Simulation summary

monoclinic MgMn₂Si₄O₁₂ [C2] by r2SCAN+U -> E_hull 59 meV/atom, density 3.52 g/cm3
monoclinic Sr₃V₅S₁₁ [C2/c] by DFT (r2SCAN) -> E_hull 34 meV/atom, cohesion energy 4.79 eV atom⁻¹, density 3.74 g/cm3
CdInSbSe [R3m], at 300 K by r2SCAN+rVV10 -> percentage ratio of third-order to harmonic forces under classical thermal sampling 21, 100 × τ_4ph⁻¹/τ_total⁻¹ for heat-carrying modes 25, coherence contribution to lattice thermal conductivity in percent 1
Nb4FeBi2 [I4/mcm] by r2SCAN with spin–orbit coupling -> Fe orbital magnetic moment (spin quantization axis along c) 0.054 μ_B